DFT results

Calculations on hexagonal I3NaSc [P6_322, #182] with r²SCAN+rVV10 yield a net moment of 0.00 μB/formula unit.
Calculations on tetragonal Cu2FeNi [I-4m2, #119] with GGA-PBEsol (remark: another spin order may be lower) yield a net moment of 3.42 μB/formula unit.
Calculations on orthorhombic Ni2V [Cmcm, #63] with GGA-PBEsol yield a net moment of 0.48 μB/formula unit.
Calculations on tetragonal Al4Ir5Mn [P4/mmm, #123] with r²SCAN (remark: other calculations of this phase find no net moment) yield a net moment of 4.55 μB/formula unit.
Calculations on MgMn5SSe5 [Cm] with GGA-PBEsol (remark: not the ground state) yield a net moment of 22.44 μB/formula unit.
Calculations on rhombohedral CrO6Rh3 [R-3, #148] with r²SCAN yield a net moment of 0.00 μB/formula unit.
With r²SCAN, we obtain for monoclinic AlGa2I5 [P2_1/c, #14] a net moment of 0.00 μB/formula unit.
Calculations on polar corundum FeGaO3 with PBE+U (remark: not the ground state) yield a net moment of 5.0 μB/formula unit.
Calculations on trigonal BaS2Sn2 [P-3m1, #164] with r²SCAN+rVV10 yield a net moment of 0.00 μB/formula unit.
Calculations on rhombohedral CrTe2 [R-3m, #166] with r²SCAN (remark: the magnetic order is undecided) yield a net moment of 2.5 μB/formula unit.
With r²SCAN, we obtain for VMo2Si2 [P4/mbm] a net moment of 0.00 μB/formula unit.
Calculations on trigonal LiMo3O8Y [P3m1, #156] with r²SCAN+U yield a net moment of 0.00 μB/formula unit.
With r²SCAN+rVV10, we obtain for trigonal Cu4NaS4 [P-3m1, #164] (remark: the magnetic order is undecided) a net moment of 0.00 μB/formula unit.
Calculations on triclinic C13H18Cl2FeN4O [P1, #1] with r²SCAN+rVV10 yield a net moment of 4.00 μB/formula unit.
Calculations on rhombohedral I2Ir2LiY2 [R-3m, #166] with r²SCAN+rVV10 yield a net moment of 0.00 μB/formula unit.
Calculations on monoclinic FeO4Tc [C2/m, #12] with r²SCAN+U yield a net moment of 4.00 μB/formula unit.
Calculations on orthorhombic ClNZr [Pmmn, #59] with GGA-PBE yield a net moment of 0.00 μB/formula unit.
With r²SCAN, we obtain for cubic RhSn2 [Fm-3m, #225] a net moment of 0.00 μB/formula unit.
With r²SCAN+rVV10, we obtain for chalcopyrite LiInTe2 [I-42d] a net moment of 0.00 μB/formula unit.
With r²SCAN+U, we obtain for Cr2Mg3O12Si3 garnet (remark: the magnetic order is undecided) a net moment of 0.00 μB/formula unit.
With TM, we obtain for SrCuFeCoF8 [Cmm2] (remark: another spin order may be lower) a net moment of 8.00 μB/formula unit.
Calculations on cubic Al3Ge4Ir3 [Im-3m, #229] with r²SCAN yield a net moment of 0.00 μB/formula unit.
With r²SCAN+U, we obtain for rhombohedral Ba12Ni11O33 [R32, #155] (remark: the magnetic order is undecided) a net moment of 2.00 μB/formula unit.
With r²SCAN+rVV10, we obtain for O′3-type Co2Na3O6Sb a net moment of 6.0 μB/formula unit.
Calculations on orthorhombic Ga7Ni5Y [Imm2, #44] with r²SCAN yield a net moment of 0.00 μB/formula unit.
Calculations on orthorhombic Cl2OV [Ama2, #40] with r²SCAN+U (remark: the magnetic order is undecided) yield a net moment of 1.0 μB/formula unit.
Calculations on tetragonal BaC4O4 [I4/mcm, #140] with PBE0 yield a net moment of 0.00 μB/formula unit.
Calculations on Pd33Se4 [Amm2] with r²SCAN+rVV10 (remark: the magnetic order is undecided) yield a net moment of 8.32 μB/formula unit.
Calculations on cubic GaRu2Sc [Fm-3m, #225] with r²SCAN yield a net moment of 0.00 μB/formula unit.
Calculations on cubic GeMnO6Sr2 [Fm-3m, #225] with r²SCAN yield a net moment of 0.00 μB/formula unit.
Calculations on Co2RhNi3Cd6 [Immm] with DFT-LDA yield a net moment of 0.00 μB/formula unit.
Calculations on orthorhombic Al12FeV [Amm2, #38] with r²SCAN yield a net moment of 0.00 μB/formula unit.